DFT results

crystal, space group, case, method, remark, result
Y2InC, R-3m, -, DFT-r2SCAN, -, calculated band gap E_g 0.0 eV
Lu5Se2S5 (001), C2/m, -, RPBE, -, DFT (RPBE) adsorption energy for N* -0.29 eV
In3BN3P, P3m1, (11-20) plane strained biaxially by +2%, DFT-r2SCAN, -, lowest zone-centre optic mode frequency (negative when imaginary) 60.88 cm⁻¹
Cs2CuBr2Cl2, Cmce, -, r2SCAN+U+rVV10, -, calculated E_g^dir 1.56 eV
Ga3AlPSb3, R3m, -0.5% biaxial strain in the (0001) plane, DFT-r2SCAN, -, strain along the (0001) plane normal 0.246 %
ordered W0.5Mo0.5Si, P4mm, "tantalum replacing molybdenum (TaMo), 1 out of 8", DFT-HSE06, -, D(E) averaged from about 0.4 eV below to about 0.4 eV above E_F 0.250 states/eV per atom
CoAgZn2, P4/mmm, -, DFT-r2SCAN, -, mean Bader effective charge Q_B of Co -0.12 e; mean Bader effective charge Q_B of Ag -0.23 e; mean Bader effective charge Q_B of Zn 0.18 e
CdCl6, P-1, -, r2SCAN+rVV10, -, density of states effective mass for electrons 4.9 m0; 300 K effective density of conduction-band states N_C 2.7e+20 cm^-3; CB1–CB2 separation 0.02 eV; m_h* 4.7 m0; hole density-of-states effective mass 9.9 m0; N_v at 300 K 7.8e+20 cm^-3
Ti8PdZn3, P4/mmm, -, DFT-r2SCAN, -, Ti 3d partial density of states at the Fermi level per eV per Ti atom 0.87; Pd 4d partial density of states at the Fermi level per eV per Pd atom 0.20; Zn 3d partial density of states at the Fermi level per eV per Zn atom 0.017
K2Ba2USe6, C2/m, -, r2SCAN+rVV10, -, K-site V_zz -0.76 ×10²¹ V/m²; asymmetry parameter η of the K EFG tensor 0.73; magnitude of e²qQ/h at the K site 1.11 MHz; highest NQR transition frequency for K 0.603 MHz; Ba-site V_zz 6.08 ×10²¹ V/m²; asymmetry parameter η of the Ba EFG tensor 0.34
ThCoC, P4_2/mmc, -, DFT-r2SCAN, -, elastic shear modulus 44 GPa; modulus of elasticity in tension 120 GPa
spinel Sn3N4, -, mobile holes (h⁺), r2SCAN+SOC, "The undoped crystal's own electrons and holes change the coefficient by 10 μV/K or more up to 10¹⁹ per cm³ at 900 K, and the second set's often at heavier doping and lower temperature too. Those values, of which some even have their sign reversed, hang on the gap, and on giving electrons and holes the same relaxation time. r2SCAN usually makes a gap too narrow. HSE06 gives these bands a gap of 1.64 eV", thermopower at 300 K for a doping level of 1e+18 cm⁻³ 840 μV K⁻¹; thermopower at 300 K for a doping level of 1e+19 cm⁻³ 642 μV K⁻¹; thermopower at 300 K for a doping level of 1e+20 cm⁻³ 444 μV K⁻¹; thermopower at 300 K for a doping level of 1e+21 cm⁻³ 246 μV K⁻¹
amorphous Si57Mg43 oxide, -, -, r2SCAN+rVV10, a learned potential made the glass, "constant-volume specific heat (harmonic approximation, 100 K) 0.276 kJ/(kg K); constant-volume specific heat (harmonic approximation, 150 K) 0.449 kJ/(kg K); constant-volume specific heat (harmonic approximation, 200 K) 0.591 kJ/(kg K); constant-volume specific heat (harmonic approximation, 250 K) 0.705 kJ/(kg K); constant-volume specific heat (harmonic approximation, 300 K) 0.796 kJ/(kg K); constant-volume specific heat (harmonic approximation, 400 K) 0.929 kJ/(kg K)"
Li2UPuF8, I-4, -, r2SCAN+U, -, mean atomic volume 13 A^3/atom
BaLaCuSe2S, Cmcm, -, r2SCAN+rVV10 shifted to the HSE06 gap, -, calculated blueshift of the absorption onset from the bandgap 0.63 eV; absorption threshold for vertical transitions at α = 10 μm⁻¹ 3.58 eV; absorption coefficient at 589 nm from direct transitions 0.00 per μm; limiting efficiency of a 0.5-micrometre-thick solar cell based on the direct absorption spectrum 7.8 %
C5H4N2O5Sr, P2_1/c, -, r2SCAN+rVV10, -, valence-band separation E_v1 − E_v2 0.00 eV